DFT results

B2MgO5Sr (P21/c, no. 14)
functional: HSE06 hybrid DFT
electronic part of the relative permittivity (ε_el): 2.70
optical refractive index: 1.64
birefringence Δn: 0.081
normal-incidence reflectivity from ε_∞: 0.059
optical polarizability: 8.73 Å³ per formula unit

KBaGdWO6 (F-43m)
functional: r2SCAN shifted to the HSE06 gap
absorption threshold for vertical transitions at α = 10 μm⁻¹: 4.67 eV
absorption coefficient at 589 nm from direct transitions: 0.00 per μm
ideal PCE at 0.5 μm absorber thickness (direct transitions only): 0.0 %

Ti4Co5In (P4/mmm)
functional: r2SCAN + SOC
anisotropy constant K: -0.23 MJ/m³
MAE: -0.039 meV per magnetic atom
spin magnetization: 0.36 T

Pt7Pd (Fm-3m)
functional: DFT (PBEsol)
average DOS within approximately ±0.2 eV of the Fermi level: 1.819 states/eV per atom
arithmetic mean of the Voigt and Reuss shear moduli: 69.70 GPa
Young's modulus E in the Hill approximation: 193.0 GPa
second-order elastic constant C11: 348.6 GPa
second-order elastic constant C12: 244.0 GPa
second-order elastic constant C44: 84.46 GPa

CaMg6Ga intermetallic (Amm2, no. 38)
functional: r2SCAN meta-GGA
worst-axis resistivity scaling figure of merit ρ_0 × λ: 19.4 ×10⁻¹⁶ Ω m²

ZnTe (zinc telluride)
functional: r2SCAN+rVV10
E_form: -0.53 eV per atom
measured: formation enthalpy -28.1 kcal/mol (298 K)

MgRuAl intermetallic (I4mm, no. 107)
functional: r2SCAN meta-GGA
⟨q_Bader⟩(Mg): 1.56 e
⟨q_Bader⟩(Ru): -2.83 e
⟨q_Bader⟩(Al): 1.27 e

Mg10Cd4SnTe16 (Pma2)
functional: r2SCAN+rVV10
cell volume per atom: 34.0 Å^3/atom